Q: What does PBEsol give for SrAgSb (P-6m2)?
A: The conventional cell volume is 84.47 Å³ and the number of formula units Z is 1.

Q: What does r2SCAN give for Mg2VNi3Bi3 (Cc)?
A: The volume of the conventional unit cell (Z = 4) is 687.6 Å³.

Task: estimate the PBEsol result for CGeSn2 (C2/m, no. 12).
Answer: volume of the unit cell (16 atoms) 346.4 Å³

Task: estimate the PET-MAD-S 1.6 (machine-learned potential) result for CdSe3TeZn3 (R3m, no. 160).
Answer: cell volume V (hexagonal axes) 614.3 Å³ and number of atoms in the cell 24

Q: What does rev-vdW-DF2 give for the sodium lithium scandium selenide NaLiSc2Se4 (P4/mmm, no. 123)?
A: The cell volume V is 168.2 Å³, the number of atoms in the cell is 8 and the volume per atom is 21.02 Å³.

Q: What does r2SCAN+rVV10 give for SrPbCu2O2S2 (P3m1)?
A: The unit cell volume is 143.8 Å³ and the number of formula units Z is 1.

Task: estimate the r2SCAN+U+rVV10 result for F19O5V6 (P1, no. 1).
Answer: unit cell volume 367.8 Å³, number of formula units Z 1 and volume per atom 12.26 Å³

Task: estimate the SevenNet-0 (machine-learned potential) result for Ge5Si3Sn2 (Imm2, no. 44).
Answer: volume of the unit cell 492.6 Å³, number of atoms in the cell 20 and volume per atom 24.63 Å³

Q: What does r2SCAN+rVV10 give for LaPdIn5 intermetallic (P4/mmm, no. 123)?
A: The volume of the conventional unit cell is 170.0 Å³ and the number of atoms in the cell is 7.

Q: What does r2SCAN give for the iron cobalt nitride Fe6Co2N (I4/mmm, no. 139)?
A: The unit cell volume is 201.6 Å³, the number of atoms in the cell is 18 and the volume per atom is 11.20 Å³.

Q: What does r2SCAN+rVV10 give for GeTe (P6_3mc, no. 186)?
A: The unit cell volume (8 atoms) is 224.2 Å³.

Task: estimate the PBEsol result for In2GaAl3N6 (Cm).
Answer: conventional cell volume (24 atoms) 291.1 Å³

Q: What does r2SCAN give for BaAuBiSe3 (P21/m)?
A: The unit cell volume is 351.3 Å³ and the number of atoms in the cell is 12.

Task: estimate the r2SCAN result for MnRhGa intermetallic (P3m1, no. 156).
Answer: unit-cell volume (Z = 2) 84.00 Å³ and volume per atom 14.00 Å³

Q: What does PBE+D3(BJ) give for As6Ga2In5P (R3m, no. 160)?
A: The volume of the unit cell (hexagonal axes) is 1126 Å³ and the number of atoms in the cell is 42.

Task: estimate the LDA result for CeOS (F-43m, no. 216).
Answer: unit cell volume (Z = 4) 213.1 Å³

Task: estimate the EAM (force field) result for TiCu intermetallic (P-6m2, no. 187) (remark: doubtful: it relaxed to a cell whose proportions differ from the given one's by over 8%).
Answer: unit-cell volume (2 atoms) 30.13 Å³

Task: estimate the PBEsol+D3(BJ) result for B2 AgMg (Pm-3m, no. 221).
Answer: volume of the unit cell 33.54 Å³ and number of formula units Z 1

Task: estimate the PET-OMAD-S (machine-learned potential) result for BaN2Si (Cmce, no. 64).
Answer: unit cell volume 480.7 Å³ and number of atoms in the cell 32

Q: What does PET-OMAD-S (machine-learned potential) give for cubic CaF6Hf?
A: The unit-cell volume is 607.3 Å³ and the number of atoms in the cell is 32.

Task: estimate the r2SCAN result for B2S3 (Cc).
Answer: cell volume V (Z = 4) 282.6 Å³ and volume per atom 14.13 Å³

Q: What does GFN1-xTB (tight binding) give for rock-salt NV (Fm-3m, no. 225)?
A: The conventional cell volume (Z = 4) is 66.18 Å³.

Task: estimate the vdW-DF-cx result for kagome Fe3Sn2 (R-3m).
Answer: cell volume (hexagonal axes, Z = 6) 466.8 Å³

Q: What does HSE06 give for CdCuMgPbTe4 (P2/m, no. 10)?
A: The unit cell volume is 228.4 Å³, the number of atoms in the cell is 8 and the volume per atom is 28.55 Å³.

Q: What does r2SCANh give for the potassium copper niobium selenide K2CuNbSe4 (Fddd, no. 70)?
A: The cell volume V (Z = 8) is 1888 Å³.

Task: estimate the r2SCAN result for LaO6SbZr (P312, no. 149).
Answer: volume of the unit cell 130.8 Å³ and number of formula units Z 1

Q: What does GFN1-xTB (tight binding) give for AlB6N7 (Fmm2, no. 42)?
A: The cell volume V is 571.4 Å³ and the number of atoms in the cell is 56.

Q: What does r2SCAN+U give for F6Mn4O (P6_3mc, no. 186)?
A: The cell volume V is 256.1 Å³ and the number of formula units Z is 2.

Q: What does r2SCAN+rVV10 give for the barium magnesium arsenide BaMg2As2 (I4/mmm, no. 139)?
A: The unit cell volume is 255.3 Å³ and the number of atoms in the cell is 10.

Task: estimate the PBE+D4 result for Al3AsP2 (Imm2, no. 44).
Answer: unit cell volume (12 atoms) 253.2 Å³ and volume per atom 21.10 Å³

Q: What does PET-MAD-S 1.6 (machine-learned potential) give for the hafnium zirconium titanium nitride HfZrTi2N4 (I-4m2, no. 119)?
A: The unit cell volume is 173.0 Å³ and the number of formula units Z is 2.

Q: What does LDA give for VIr (Pm-3m) (remark: doubtful)?
A: The volume of the conventional unit cell is 26.93 Å³ and the number of atoms in the cell is 2.